| Formula | experiment | Theory | a-axis length [Å] |
|---|---|---|---|
| zincblende CdSe | a = 6.05 Å (cubic, 300 K) | DFT-r2SCAN | 6.135 |